Simulation summary

Cu1 Y1 (Pm-3m)
functional: GGA-PBEsol
average linear thermal expansion coefficient at 300 K: 13.00 ppm/K
Grüneisen coefficient at a temperature of 300 K: 1.482
constant-pressure heat capacity (Cp) at 300 K: 50.36 J/(mol K)
entropy at 298.15 K: 86.02 J/(mol K)

B2 ScRu
functional: PET-OMAD-S (machine-learned potential)
average linear thermal expansion coefficient at 300 K: 9.007 ppm/K
Grüneisen coefficient at a temperature of 300 K: 1.557
constant-pressure heat capacity (Cp) at 300 K: 47.28 J/(mol K)
entropy at 298.15 K: 62.12 J/(mol K)